| Formula | Symmetry | Functional | Remark | Result |
|---|---|---|---|---|
| hexagonal MgWN2 | P6_3mc, #186 | PBEsol | - | unit cell volume 86.12 Å³; number of formula units Z 2; volume per atom 10.76 Å³ |
| rock-salt EuTe | Fm-3m | LDA | - | unit cell volume 250.2 Å³; number of atoms in the cell 8; volume per atom 31.27 Å³ |
| orthorhombic CaNbO3 | - | r2SCAN | - | unit cell volume (20 atoms) 244.6 Å³ |
| tetragonal CaCoN | P4_2/mmc, #131 | r2SCAN | - | unit cell volume (6 atoms) 89.34 Å³ |
| monoclinic K3Y2ScS6 | C2/m, #12 | r2SCAN | - | unit cell volume (Z = 2) 598.3 Å³ |
| PdAuSiSb | P3m1 | PBEsol | - | unit cell volume (4 atoms) 76.62 Å³; volume per atom 19.16 Å³ |
| orthorhombic Sc2Ti5B8O2 | Immm, #71 | r2SCAN | - | unit cell volume 326.1 Å³; number of atoms in the cell 34 |
| SrSi | R-3m | r2SCAN | - | unit cell volume (hexagonal axes) 367.3 Å³; number of formula units Z 6; volume per atom 30.61 Å³ |
| monoclinic HfPt2SSe5 | Cm, #8 | PBE+D3(BJ) | - | unit cell volume (Z = 2) 385.0 Å³ |
| In3AlP3As | Pmm2 | HSE06 | - | unit cell volume (8 atoms) 199.4 Å³ |
| wurtzite indium monoantimonide | - | PET-OMat-S (machine-learned potential) | - | unit cell volume (Z = 2) 146.1 Å³; volume per atom 36.52 Å³ |
| orthorhombic zinc silicon nitride | - | PET-MAD-S 1.6+D3(BJ) (machine-learned potential) | - | unit cell volume (16 atoms) 162.7 Å³; volume per atom 10.17 Å³ |
| rhombohedral TiNbN2 | R-3m, #166 | MACE-MPA-0 (machine-learned potential) | - | unit cell volume (hexagonal axes, Z = 3) 122.5 Å³ |
| ZrPt3Si4 | Pm | SevenNet-l3i5 (machine-learned potential) | - | unit cell volume (Z = 1) 131.0 Å³ |
| orthorhombic VPF | Cmmm, #65 | MACE-MPA-0 (machine-learned potential) | not the ground state; doubtful: it relaxed to a cell whose proportions differ from the given one's by over 8% | unit cell volume 199.4 Å³; number of formula units Z 4 |
| monoclinic ZrTiSe2S2 | P2/m, #10 | HSE06+D3(BJ) | - | unit cell volume 124.9 Å³; number of formula units Z 1; volume per atom 20.81 Å³ |